Simulation summary

- AsRuTe(0 0 1) (P2_1/c), 5.9 Å thick film: PBEsol calculated band gap 0.00 eV
- P6/mmm LaZn5(10-10) on C2/m Al2O3(100): r²SCAN+rVV10 shortest distance across 2.57 Å, interface dipole 0.150 eV
- BaB2Br8 (C2/c): r²SCAN+rVV10 energy above hull 36 meV/atom, cohesive energy 3.49 eV/atom, density 3.98 g/cm³
- rutile SnO2 (P42/mnm): r²SCAN field gradient Vzz (Sn) 5.40 ×10²¹ V/m², field gradient's asymmetry (Sn) 0.72, field gradient Vzz (O) -10.5 ×10²¹ V/m², field gradient's asymmetry (O) 0.12, quadrupole coupling size (O) 6.48 MHz, highest NQR line (O) 1.94 MHz
- FeAmTeO6 (P-31c): r²SCAN+U sizes of spin moments (with spin-orbit coupling, Fe) 3.99 μB, sizes of spin moments (with spin-orbit coupling, Am) 5.26 μB, net spin moment (with spin-orbit coupling) 0.85 μB per formula unit
- Ni2PdSb6 (P-31m): r²SCAN width of hyperbolic range 0.00 eV, mean interband ε2 from 800 to 2500 nm 45
- BaMnO4Y (Pnma): r²SCAN+U shifted to the HSE06 gap onset of direct absorption at 10 per μm 1.99 eV, direct absorption at 589 nm 23 per μm, efficiency of an ideal solar cell 0.5 μm thick by direct absorption 22.1 %
- BiInIrO6 (P-31c): r²SCAN states at the Fermi level per eV per atom of its element (Bi 6s) 0.017, states at the Fermi level per eV per atom of its element (Bi 6p) 0.009, states at the Fermi level per eV per atom of its element (In 5s) 0.003, states at the Fermi level per eV per atom of its element (In 5p) 0.004, states at the Fermi level per eV per atom of its element (Ir 5d) 0.13, states at the Fermi level per eV per atom of its element (O 2p) 0.032
- Ga2LaPt2Zn (P-3m1): r²SCAN calculated band gap with spin-orbit coupling 0.00 eV
- Na2CS3 (C2/c), holes: HSE06+SOC Seebeck coefficient at 900 K (doping 1e+18 per cm³) 746 μV/K, Seebeck coefficient at 900 K (doping 1e+19 per cm³) 548 μV/K, Seebeck coefficient at 900 K (doping 1e+20 per cm³) 350 μV/K, Seebeck coefficient at 900 K (doping 1e+21 per cm³) 154 μV/K
- D03 Fe3Ga, Ge(Fe) defect (next to 8 Fe), 16.7% Ge doping: HSE06 (remark: doubtful: the cell isn't fully relaxed) density of states within about 0.4 eV of the Fermi level 0.275 states/eV per atom, spin polarisation near the Fermi level -15.62 %, net spin moment of the cell 13.73 μB, largest spin moment on one atom 2.969 μB
- SrMg2Ti2O7 (Imm2): r²SCAN energy above hull 39 meV/atom, cohesive energy 6.12 eV/atom, density 4.29 g/cm³
- Nb3Mn4B7 (Cmcm): r²SCAN resistivity times mean free path along worst axis 31.4 ×10⁻¹⁶ Ω m², spin polarisation of current -7 %
- AlMnS4Zn (Imma): r²SCAN magnetic moment 0.57 μB per atom
- FrY3F10 (Fm-3m): HSE06 calculated least direct gap 9.21 eV, calculated band gap with spin-orbit coupling 8.43 eV, calculated least direct gap with spin-orbit coupling 8.50 eV
- AgCuIn2S3Se (P1): rev-vdW-DF2 (remark: doubtful: the gap is so narrow that the bands may be crossed or inverted) calculated band gap 0.04 eV